{"formula": "cubic HfFeIr6", "sg": "Fm-3m", "xc": "PBEsol", "remark": "not the ground state", "unit-cell volume [Å³]": 458.1, "number of atoms in the cell": 32}